Simulation summary

According to r2SCAN + spin-orbit coupling, holes in Cu2InGaSe4 [I-4, #82] (remark: The undoped crystal's own electrons and holes change the coefficient by 10 μV/K or more up to 10¹⁹ per cm³ at 600 K and up to 10²⁰ at 900 K, and the second set's often at heavier doping and lower temperature too. Those values, of which some even have their sign reversed, hang on the gap, and on giving electrons and holes the same relaxation time. r2SCAN usually makes a gap too narrow. HSE06 gives these bands a gap of 1.03 eV) has a (S²σ/τ)_max at T = 300 K of 15 ×10¹⁰ W/(m K² s), a (S²σ/τ)_max at T = 600 K of 42 ×10¹⁰ W/(m K² s) and a (S²σ/τ)_max at T = 900 K of 65 ×10¹⁰ W/(m K² s).
According to r2SCAN + spin-orbit coupling, holes in CaSn2O3 [Pnma, #62] has a (S²σ/τ)_max at T = 300 K of 12 ×10¹⁰ W/(m K² s), a (S²σ/τ)_max at T = 600 K of 26 ×10¹⁰ W/(m K² s) and a (S²σ/τ)_max at T = 900 K of 36 ×10¹⁰ W/(m K² s).
According to HSE06 + spin-orbit coupling, electrons in Ag2GaAlO4 [I-4, #82] has a (S²σ/τ)_max at T = 300 K of 2.4 ×10¹⁰ W/(m K² s), a (S²σ/τ)_max at T = 600 K of 6.6 ×10¹⁰ W/(m K² s) and a (S²σ/τ)_max at T = 900 K of 12 ×10¹⁰ W/(m K² s).
According to HSE06 hybrid DFT, holes in λ-praseodymium borate has a (S²σ/τ)_max at T = 300 K of 14 ×10¹⁰ W/(m K² s), a (S²σ/τ)_max at T = 600 K of 31 ×10¹⁰ W/(m K² s) and a (S²σ/τ)_max at T = 900 K of 44 ×10¹⁰ W/(m K² s).
At the r2SCAN + spin-orbit coupling level, holes in ferruccite (sodium fluoroborate) [Cmcm, #63] (remark: The holes are so heavy that they may hop rather than move in bands, which the calculation assumes) shows a (S²σ/τ)_max at T = 300 K of 19 ×10¹⁰ W/(m K² s), a (S²σ/τ)_max at T = 600 K of 24 ×10¹⁰ W/(m K² s) and a (S²σ/τ)_max at T = 900 K of 23 ×10¹⁰ W/(m K² s).
At the HSE06 + spin-orbit coupling level, holes in magnesium orthovanadate [Cmce, #64] shows a (S²σ/τ)_max at T = 300 K of 6.8 ×10¹⁰ W/(m K² s).
According to HSE06 + spin-orbit coupling, holes in titanium trisulfide [P2_1/m, #11] has a (S²σ/τ)_max at T = 300 K of 7.7 ×10¹⁰ W/(m K² s), a (S²σ/τ)_max at T = 600 K of 22 ×10¹⁰ W/(m K² s) and a (S²σ/τ)_max at T = 900 K of 39 ×10¹⁰ W/(m K² s).
According to r2SCAN + spin-orbit coupling, electrons in Ba3GeO5 [P-43m, #215] has a (S²σ/τ)_max at T = 300 K of 2.7 ×10¹⁰ W/(m K² s), a (S²σ/τ)_max at T = 600 K of 7.4 ×10¹⁰ W/(m K² s) and a (S²σ/τ)_max at T = 900 K of 13 ×10¹⁰ W/(m K² s).
At the r2SCAN + spin-orbit coupling level, electrons in Cu2ZnSnTe2Se2 [C2, #5] (remark: The undoped crystal's own electrons and holes change the coefficient by 10 μV/K or more up to 10¹⁹ per cm³ at 300 K, up to 10¹⁹ at 600 K and up to 10²⁰ at 900 K, and the second set's often at heavier doping and lower temperature too. Those values hang on the gap, and on giving electrons and holes the same relaxation time. r2SCAN usually makes a gap too narrow. HSE06 gives these bands a gap of 0.50 eV) shows a (S²σ/τ)_max at T = 300 K of 4.5 ×10¹⁰ W/(m K² s), a (S²σ/τ)_max at T = 600 K of 12 ×10¹⁰ W/(m K² s) and a (S²σ/τ)_max at T = 900 K of 20 ×10¹⁰ W/(m K² s).
According to r2SCAN + spin-orbit coupling, holes in Ba2Lu2O5 [Ima2, #46] has a (PF/τ)_max (300 K, abs(S) ≥ 100 μV/K) of 7.0 ×10¹⁰ W/(m K² s).
According to HSE06 + spin-orbit coupling, electrons in AgGe2As3 [Cc, #9] has a (PF/τ)_max (900 K, abs(S) ≥ 100 μV/K) of 30 ×10¹⁰ W/(m K² s).
According to HSE06 + spin-orbit coupling, electrons in AgAl3As2Te2 [P-4m2, #115] has a (S²σ/τ)_max at T = 300 K of 9.1 ×10¹⁰ W/(m K² s), a (S²σ/τ)_max at T = 600 K of 33 ×10¹⁰ W/(m K² s) and a (S²σ/τ)_max at T = 900 K of 65 ×10¹⁰ W/(m K² s).